* tetragonal KBaAg2Te4 (#107): r2SCAN+rVV10 principal EFG component Vzz at the K site 0.32 ×10²¹ V/m², asymmetry parameter η of the K EFG tensor 0.00, magnitude of CQ(K) 0.461 MHz, position of the highest-frequency peak in the potassium NQR spectrum 0.230 MHz, principal EFG component Vzz at the Ag site 3.34 ×10²¹ V/m², asymmetry parameter η of the Ag EFG tensor 0.96
* cubic V7Cu (#229): PBEsol minimum optical phonon frequency ω_min at the Γ point (imaginary modes negative) 130.6 1/cm, electron-phonon coupling parameter 0.768, conduction-electron mean free path at 300 K 2.260 nm